Calculated properties

## LaYRh4Ge4 (space group P4/mmm)
r2SCAN results
unscreened free-carrier plasma energy ħω_p: 3.82 eV
lowest bare plasma energy over all polarisations: 3.28 eV
energy of the lowest plasmon mode: 14.36 eV
solar-weighted absorptance of an optically thick sample: 46 %
visible light transmission (VLT) through a 10 nm film: 31 %
bandwidth of hyperbolic dispersion: 0.00 eV

## TmCu4Al8 (space group I4/mmm)
r2SCAN results
unscreened free-carrier plasma energy ħω_p: 4.48 eV
lowest bare plasma energy over all polarisations: 4.42 eV
energy of the lowest plasmon mode: 16.45 eV
localised surface plasmon Q factor (−ε_1/ε_2) for 633 nm light: 0.13
solar-weighted absorptance of an optically thick sample: 32 %
visible light transmission (VLT) through a 10 nm film: 12 %

## Sr3Ag4Sn4 (space group Immm)
r2SCAN results
unscreened free-carrier plasma energy ħω_p: 4.44 eV
lowest bare plasma energy over all polarisations: 2.56 eV
energy of the lowest plasmon mode: 11.46 eV
localised surface plasmon Q factor (−ε_1/ε_2) for 633 nm light: 0.42
solar-weighted absorptance of an optically thick sample: 40 %
visible light transmission (VLT) through a 10 nm film: 42 %

## NiSe2 (space group P-3m1)
r2SCAN+rVV10 results
unscreened free-carrier plasma energy ħω_p: 4.44 eV
lowest bare plasma energy over all polarisations: 4.34 eV
energy of the lowest plasmon mode: 6.08 eV
localised surface plasmon Q factor (−ε_1/ε_2) for 633 nm light: 0.25
solar-weighted absorptance of an optically thick sample: 37 %
visible light transmission (VLT) through a 10 nm film: 20 %

## Y8Sb3Te4S (space group R-3m)
r2SCAN+rVV10 results
unscreened free-carrier plasma energy ħω_p: 3.04 eV
lowest bare plasma energy over all polarisations: 2.87 eV
energy of the lowest plasmon mode: 15.72 eV
solar-weighted absorptance of an optically thick sample: 59 %
visible light transmission (VLT) through a 10 nm film: 54 %
bandwidth of hyperbolic dispersion: 0.00 eV

## HfAu2Zn (space group Fm-3m)
r2SCAN results
unscreened free-carrier plasma energy ħω_p: 6.15 eV
energy of the lowest plasmon mode: 12.53 eV
localised surface plasmon Q factor (−ε_1/ε_2) for 633 nm light: 0.15
solar-weighted absorptance of an optically thick sample: 39 %
visible light transmission (VLT) through a 10 nm film: 32 %
average interband ε₂ between 800 and 2500 nm: 27

## La2Au6Al3 (space group R-3c)
r2SCAN results
unscreened free-carrier plasma energy ħω_p: 2.50 eV
lowest bare plasma energy over all polarisations: 2.32 eV
energy of the lowest plasmon mode: 11.90 eV
localised surface plasmon Q factor (−ε_1/ε_2) for 633 nm light: 0.16
solar-weighted absorptance of an optically thick sample: 40 %
visible light transmission (VLT) through a 10 nm film: 28 %

## Zr2Pd9Ge (space group P4/mmm)
r2SCAN results
unscreened free-carrier plasma energy ħω_p: 2.17 eV
lowest bare plasma energy over all polarisations: 1.32 eV
energy of the lowest plasmon mode: 9.35 eV
solar-weighted absorptance of an optically thick sample: 41 %
visible light transmission (VLT) through a 10 nm film: 11 %
bandwidth of hyperbolic dispersion: 0.00 eV

## Sr2Pt3ZnAs4 (space group P-4m2)
r2SCAN results
unscreened free-carrier plasma energy ħω_p: 3.95 eV
lowest bare plasma energy over all polarisations: 2.43 eV
energy of the lowest plasmon mode: 15.31 eV
localised surface plasmon Q factor (−ε_1/ε_2) for 633 nm light: 0.24
solar-weighted absorptance of an optically thick sample: 46 %
visible light transmission (VLT) through a 10 nm film: 44 %

## Sr2Pt6BSb (space group R-3m)
r2SCAN results
unscreened free-carrier plasma energy ħω_p: 3.51 eV
lowest bare plasma energy over all polarisations: 3.30 eV
energy of the lowest plasmon mode: 12.46 eV
localised surface plasmon Q factor (−ε_1/ε_2) for 633 nm light: 0.38
solar-weighted absorptance of an optically thick sample: 39 %
visible light transmission (VLT) through a 10 nm film: 28 %

## ZrNb2Ge (space group Cmcm)
r2SCAN results
unscreened free-carrier plasma energy ħω_p: 4.07 eV
lowest bare plasma energy over all polarisations: 2.44 eV
energy of the lowest plasmon mode: 18.77 eV
localised surface plasmon Q factor (−ε_1/ε_2) for 633 nm light: 0.12
solar-weighted absorptance of an optically thick sample: 39 %
visible light transmission (VLT) through a 10 nm film: 22 %

## BaGa3 (space group P63/mmc)
r2SCAN results
unscreened free-carrier plasma energy ħω_p: 4.19 eV
lowest bare plasma energy over all polarisations: 2.39 eV
energy of the lowest plasmon mode: 10.87 eV
localised surface plasmon Q factor (−ε_1/ε_2) for 633 nm light: 0.18
solar-weighted absorptance of an optically thick sample: 44 %

## CoNiZnAl (space group P4mm)
r2SCAN results
unscreened free-carrier plasma energy ħω_p: 4.41 eV
lowest bare plasma energy over all polarisations: 3.56 eV
energy of the lowest plasmon mode: 16.89 eV
localised surface plasmon Q factor (−ε_1/ε_2) for 633 nm light: 0.36
solar-weighted absorptance of an optically thick sample: 42 %
visible light transmission (VLT) through a 10 nm film: 31 %

## CuAgAuZn (space group I-4m2)
r2SCAN results
unscreened free-carrier plasma energy ħω_p: 9.12 eV
lowest bare plasma energy over all polarisations: 9.02 eV
localised surface plasmon Q factor (−ε_1/ε_2) for 633 nm light: 8.3
solar-weighted absorptance of an optically thick sample: 14 %
visible light transmission (VLT) through a 10 nm film: 58 %
bandwidth of hyperbolic dispersion: 0.00 eV

## Sc5RuAl4 (space group P4/mmm)
r2SCAN results
unscreened free-carrier plasma energy ħω_p: 3.19 eV
lowest bare plasma energy over all polarisations: 2.99 eV
energy of the lowest plasmon mode: 14.17 eV
solar-weighted absorptance of an optically thick sample: 45 %
visible light transmission (VLT) through a 10 nm film: 19 %
bandwidth of hyperbolic dispersion: 0.00 eV

## BaMgRhZn2 (space group P4/mmm)
r2SCAN results
unscreened free-carrier plasma energy ħω_p: 4.27 eV
energy of the lowest plasmon mode: 10.21 eV
solar-weighted absorptance of an optically thick sample: 56 %
visible light transmission (VLT) through a 10 nm film: 38 %
bandwidth of hyperbolic dispersion: 0.00 eV
average interband ε₂ between 800 and 2500 nm: 6.5